Simulation summary

Nb2ScLuSi2 in Pmma
functional: PBEsol
remark: doubtful: the cells may differ in a second way, such as a distortion that only some of them made, so their differences needn't come from the stated change
energy per atom referenced to the P4mm atomic arrangement: 0.895 meV per atom